| Crystal | Space group | Case | Theory | Remark | Result | observed |
|---|---|---|---|---|---|---|
| NiAs-type ScTe | - | uniaxially strained by -1.5% along [11$\bar{2}$0] | HSE06 | - | near-Fermi-level density of states (DOS, window half-width ≈ 0.2 eV) 0.520 states/eV per atom; Fermi velocity averaged over the Fermi surface 4.752 10⁵ m/s | - |
| VMo$_2$Rh$_3$ | Cmmm | - | r2SCAN | - | formation energy per atom -0.25 eV/atom | - |
| Sr$_2$InAl | Amm2 | - | r2SCAN | - | shortest In–Al bond length 2.90 Å; shortest Sr–Al bond length 3.45 Å; shortest Sr–In bond length 3.45 Å | - |
| RbBiCr$_2$O$_8$ | Pnna | - | HSE06 | - | computed smallest direct band-gap energy E$_g$,dir 3.39 eV; computed band gap in the presence of spin-orbit coupling 3.19 eV; computed direct band gap with SOC 3.19 eV | - |
| Na$_2$TaW$_5$N$_8$ | P6$_3$/mmc | - | r2SCAN | - | magnetization M 0.00 Bohr magnetons per atom | - |
| BiGaSe$_3$ | P2$_1$/m | - | r2SCAN+rVV10 | elastically unstable | elastic stiffness C11 45.9 GPa; elastic stiffness C12 10.1 GPa; elastic stiffness C13 9.2 GPa; elastic stiffness C22 65.1 GPa; elastic stiffness C23 14.0 GPa; elastic stiffness C33 43.7 GPa | - |
| Ni(IO$_3$)$_2$·4H$_2$O | P2$_1$/c | - | r2SCAN+rVV10 | - | elastic stiffness C11 55.4 GPa; elastic stiffness C12 25.3 GPa; elastic stiffness C13 18.6 GPa; elastic stiffness C22 34.0 GPa; elastic stiffness C23 9.7 GPa; elastic stiffness C33 65.3 GPa | - |
| L12 Pt3Ga | Pm-3m | +4.5% shear strain between [110] and [001] | PET-OMat-S (machine-learned potential) | - | strain energy E$_s$ 8.457 meV atom⁻¹; shear stress τ 3.930 GPa | - |
| Ho(SO4)(OH) | P21/c | - | r2SCAN shifted to the HSE06 gap | 4f levels left out | absorption threshold for vertical transitions at α = 1 μm⁻¹ 7.91 eV; computed offset of the absorption onset above the band gap 0.22 eV; absorption threshold for vertical transitions at α = 10 μm⁻¹ 8.14 eV; direct contribution to the absorption coefficient at 589 nm 0.00 per μm; ideal solar cell efficiency for a 0.5 μm thick absorber with direct absorption only 0.0 % | - |
| γ-MnP$_4$ | - | - | r2SCAN | - | modulus of elasticity in shear 127 GPa; Young's modulus of elasticity 294 GPa; Poisson's ratio 0.16; density ρ 4.10 g/cm³; bulk modulus B 143 GPa; universal anisotropic index 0.29 | MnP4 (monoclinic 8-layer (8L), C2/c): density 4.082 g/cm³ (298 K, X-ray density) |
| KSrGeO$_3$F | P$\bar{6}$m2 | - | GW (G0W0@PBE) | - | computed E$_g$ (direct) 5.183 eV | - |
| Pt(001) on Bi2O3(010) (bismite structure) | - | - | r2SCAN+rVV10 with HSE06 band edges | - | Schottky barrier height for electrons 1.50 eV | - |
| KYb$_2$F$_7$ | Cmmm | - | r2SCAN | One compound that might be among its lowest competing phases, KYbF4 (space group P3_2, with 108 atoms in its primitive cell), went uncalculated, so the energy above the hull may be too low | E above hull 41 meV atom⁻¹ | - |
| SrPt$_3$C | P4mm | - | PET-OMAD-S (machine-learned potential) | - | formation energy per atom -0.20 eV/atom | - |
| Li$_2$PdO$_2$ | Immm | Mg incorporated on the Li sublattice (MgLi) | r2SCAN with HSE06 band edges | further charges may be stable | number of unpaired electrons per defect of charge +1 0.00; number of unpaired electrons per defect of charge 0 1 | - |
| ZnInAsTe | R3m | electron transport | HSE06 with spin–orbit coupling | - | S at carrier concentration 1e+18 cm⁻³ and T = 300 K -161 μV K⁻¹; S at carrier concentration 1e+19 cm⁻³ and T = 300 K -50 μV K⁻¹ | - |